Computed values

Sc₂AlN₃ (space group Cm, no. 8) | PBEsol | cell volume (24 atoms) 292.9 Å³
LaAgAu2 (space group Pmmn) | r2SCAN | cell volume (Z = 2) 181.8 Å³ | volume per atom 22.73 Å³
Zr₄SiTe₅ (space group C2/m, no. 12) | r²SCAN+rVV10 | cell volume 542.6 Å³ | number of formula units Z 2 | volume per atom 27.13 Å³
SiGe (space group P6₃/mmc, no. 194) | PBE | cell volume 73.55 Å³ | number of formula units Z 2 | volume per atom 18.39 Å³
Ta2NbW5 (space group Fmmm) | PBEsol | cell volume (Z = 4) 520.4 Å³
In₄AsP₂Te (space group Cmmm, no. 65) | PBEsol | cell volume (16 atoms) 367.5 Å³
TaMoC₂ (space group P6̄m2, no. 187) | PET-OMat-S (machine-learned potential) | cell volume (Z = 1) 50.56 Å³
CdMnTe₂ (space group P3m1, no. 156) | PBE (remark: not the ground state) | cell volume (4 atoms) 135.3 Å³ | volume per atom 33.83 Å³
TaVO₅ (space group P2/m, no. 10) | SevenNet-l3i5+D3(BJ) (machine-learned potential) | cell volume 179.4 Å³ | number of formula units Z 2
AlGaAs2 (space group F-43m) | MACE-MPA-0 (machine-learned potential) | cell volume 1505 Å³ | number of formula units Z 16 | volume per atom 23.52 Å³
Sr3Al2As4 (space group C2/c) | r²SCAN+rVV10 | cell volume (36 atoms) 959.4 Å³
Zr₂Ru₃Ni (space group R3̄m, no. 166) | PBEsol | cell volume (hexagonal axes, Z = 3) 277.3 Å³